At the r2SCAN+rVV10 level, Se3W (space group P2) shows a conventional cell volume (Z = 6) of 633.1 Å³.
According to DFT (r2SCAN), SrCu2SiS4 (space group I222) has a cell volume V (16 atoms) of 324.3 Å³.